With DFT (r2SCAN), we obtain for TiPt2Au (Pmmn) a CIELAB lightness of 79, an a* value of 3, a b* coordinate in CIELAB colour space of 0.00 and a chroma in the CIE L*a*b* colour space of 3. Calculations on C3NS4Sc8 (#166) with DFT (r2SCAN) yield a CIELAB lightness of 66, an a* value of -1, a b* coordinate in CIELAB colour space of 2 and a chroma in the CIE L*a*b* colour space of 3.